Calculated properties

Formula	Symmetry	Method	Result
Sc4HfIn5	P4/mmm	DFT-r2SCAN	average Bader charge of Sc 1.24 e; average Bader charge of Hf 0.81 e; average Bader charge of In -1.15 e
BaMnO$_{2}$Cl	Cmcm	r²SCAN+U	average Bader charge of Ba 1.63 e; average Bader charge of Mn 1.72 e; average Bader charge of O -1.26 e; average Bader charge of Cl -0.83 e